Simulation summary

| Crystal | Symmetry | Case | Functional | Result |
|---|---|---|---|---|
| MgZn3Te4 | I-42m | - | Boltzmann equation in r2SCAN+rVV10 | share of the lattice thermal conductivity that is tunnelling between modes at 300 K by the Boltzmann equation in r2SCAN 0.72 %; ratio of the best direction's lattice thermal conductivity to the worst's at 300 K by the Boltzmann equation in r2SCAN 1.03; lattice thermal conductivity in its worst direction at 300 K by the Boltzmann equation in r2SCAN 12.57 W/(m K); mean width of the phonons, as a share of their frequency, at 300 K by the Boltzmann equation in r2SCAN 1.04 %; mean lattice thermal conductivity at 300 K by the Boltzmann equation in r2SCAN 12.84 W/(m K); mean lattice thermal conductivity in r2SCAN with dispersion forces at 300 K in grains of 20 nm 1.98 W/(m K) |
| tetragonal ScCo2B2 | I4/mmm, no. 139 | - | r2SCAN | reflectance (450 nm) 52 %; reflectance (550 nm) 51 %; reflectance (633 nm) 54 %; reflectance (650 nm) 54 % |
| tetragonal B7N4P3 | I-4m2, no. 119 | - | PBEsol | theoretical band gap 0.49 eV |
| orthorhombic Mn3Pt | Pmmn, no. 59 | - | r2SCAN | mean Bader basin volume (Mn) 12.1 Å³; mean Bader basin volume (Pt) 22.2 Å³ |
| monoclinic Y2PdAu | P2_1/m, no. 11 | - | r2SCAN | volume 23.1 Å³ per atom |
| orthorhombic CaCd2 | Imma, no. 74 | - | r2SCAN | bulk modulus 42 GPa |
| monoclinic HfO2 | P21/c | Ca on Hf's site next to Ta on Hf's site | HSE06 | metastable transition level above valence band (0/-1) 0.69 eV; metastable transition level below conduction band (0/-1) 4.99 eV |
| tetragonal Rb2AuI5 | I4mm, no. 107 | - | r2SCAN+rVV10 | electron mass (in the ab plane) 0.17 m_e; electron mass (along c) 9.6 m_e |